{"compound": "AlB2-type MgB2", "space_group": "P6/mmm", "system": "-0.8% biaxial strain in the (11-20) plane", "method": "PBEsol", "lowest zone-center optical phonon frequency (negative if imaginary) [cm^-1]": 348.5, "electron-phonon mass enhancement parameter λ": 0.578, "electronic mean free path ℓ at 300 K [nm]": 20.64, "observed": "unstrained MgB2 (P6/mmm): electron–phonon coupling constant = 0.9 (by McMillan's formula, from measured Tc and average phonon energy, mu* = 0.1 assumed)"}